DFT results

[rVV10] triclinic C30H16N9 (space group P-1) (remark: another spin order may be lower): total magnetic moment per formula unit = 0.83 μB
[r²SCAN] Zr3MnCo7Ir (space group R3m): total magnetic moment per formula unit = 12.69 μB
[r²SCAN] Ba2Fe2O5 (space group Cm): total spin moment = 0.00 μB/formula unit
[HSEsol] monoclinic Ag16Cd7SnSi8S32 (space group Cm): net magnetic moment = 0.00 μB per formula unit
[r²SCAN+rVV10] monoclinic ZrSi2S6 (space group C2/c): magnetic moment = 0.00 μB/formula unit
[BLYP] monoclinic intermetallic Ti3Rh6FeCo2 (space group C2/m) (remark: not the ground state): total spin moment per formula unit = 2.6 μB
[TM] TaCrB4 (space group P6/mmm) (remark: other calculations of this phase find no net moment): total spin moment per formula unit = 1.95 μB
[r²SCAN+rVV10] tetragonal lanthanum gallium antimonide (La2GaSb4) (space group P-4m2): magnetic moment per formula unit = 0.00 μB
[r²SCAN] tetragonal CaBe(CO3)2 (space group P-4): total spin moment per formula unit = 0.00 μB
[r²SCAN] orthorhombic intermetallic CaMgPd (space group Pnma): total magnetic moment per formula unit = 0.00 Bohr magnetons
[r²SCAN] orthorhombic rubidium copper sulfide (RbCuS2) (space group Cmcm): net moment = 0.00 μB/formula unit
[HSE] monoclinic BaCd(SO4)2 (space group C2/m): magnetic moment = 0.00 μB per formula unit
[r²SCAN] ZrSnSiO6 (space group P2/c): magnetic moment = 0.00 μB/formula unit
[r²SCAN] trigonal strontium hafnium nitride (SrHf2N3) (space group P-3m1): total magnetic moment per formula unit = 0.00 Bohr magnetons
[GGA-PBE] CaBe2F6 (space group C2/c): net magnetic moment = 0.00 μB per formula unit
[HISS] FePt2Ni (space group I-4m2) (remark: another spin order may be lower): total magnetic moment per formula unit = 5.25 Bohr magnetons